crystal & space group & case & theory & result \\
\hline
AsKS$_{2}$ & P$\bar{3}$m1 & - & HISS & volume 22.7 Å³/atom \\
Ni$_{2}$RhSc$_{3}$Sn$_{3}$ & P$\bar{6}$2m & (10$\bar{1}$0) face, 6.3 Å thick film & PBEsol+DMFT & largest lasting moment of a d shell in the paramagnet 0.036 μB; largest instantaneous moment of a d shell 1.164 μB; mass enhancement of the quasiparticles 1.065 \\
As$_{4}$Ga$_{3}$In$_{4}$P$_{3}$ & R3m & -3% axial strain in the [0001] direction & DFT (r2SCAN) & mean transverse strain 0.712 % \\
CdCl$_{6}$CrTl & P312 & - & DFT (PBEsol) & volume 27.6 Å³/atom \\
MgYPt2P2 & P63/mmc & - & hybrid DFT (HSE06) & density of states within about 0.4 eV of the Fermi level 0.287 states/eV per atom \\
BaZn2Sb2 & Pnma & gap: HSE06 & Meep, on r2SCAN with the gap of HSE06 & mask's difference in best focus between two pitches 13.8 nm; contrast of the mask's dense lines 92.7 % \\
Ni5Zn2Ga & I4/mmm & - & DFT (r2SCAN) & states at the Fermi level 0.54 per eV per atom \\
CsO(011) on a MgCN$_{2}$(01$\bar{1}$2) substrate & - & - & r2SCAN+rVV10 with HSE06 band edges & valence offset (film less substrate) 3.24 eV; conduction offset (film less substrate) 1.44 eV \\
AgPtScZn & F$\bar{4}$3m & (110) face, 6.8 Å thick film & DFT (r2SCAN) & work function 4.11 eV \\
Ba2RhO4 & I4/mmm & - & DFT (r2SCAN) & elastic constant (C11) 191 GPa; elastic constant (C12) 119 GPa; elastic constant (C13) 67.0 GPa; elastic constant (C33) 192 GPa; elastic constant (C44) 42.8 GPa; elastic constant (C66) 67.9 GPa \\
CdZn4S5 & R3m & - & hybrid DFT (HSE06) & lowest optical phonon at the zone centre (negative if imaginary) 39.74 cm⁻¹ \\
Ag$_{5}$Pd$_{6}$Sn & P2/m & - & DFT (r2SCAN) & reflectance (450 nm) 54 %; reflectance (550 nm) 58 %; reflectance (633 nm) 63 %; reflectance (650 nm) 63 % \\